First-principles data

Within r²SCAN, La4Sn (Imma) is found to have an intensity reflection coefficient at 450 nm of 57 %, an intensity reflection coefficient at 550 nm of 61 %, an intensity reflection coefficient at 633 nm of 63 % and an intensity reflection coefficient at 650 nm of 63 %.

Within r²SCAN, hexagonal GaCu₂Ca (P6₃/mmc, hexagonal) is found to have an intensity reflection coefficient at 450 nm of 51 %, an intensity reflection coefficient at 550 nm of 50 %, an intensity reflection coefficient at 633 nm of 70 % and an intensity reflection coefficient at 650 nm of 74 %.

Within r²SCAN, monoclinic Al₃Rh₂Ca₂ (C2/m, monoclinic) is found to have an intensity reflection coefficient at 450 nm of 47 %, an intensity reflection coefficient at 550 nm of 47 %, an intensity reflection coefficient at 633 nm of 50 % and an intensity reflection coefficient at 650 nm of 52 %.

Within r²SCAN, orthorhombic ordered Ba₀.₅Ca₀.₅Au (Amm2, orthorhombic) is found to have an intensity reflection coefficient at 450 nm of 34 %, an intensity reflection coefficient at 550 nm of 32 %, an intensity reflection coefficient at 633 nm of 51 % and an intensity reflection coefficient at 650 nm of 52 %.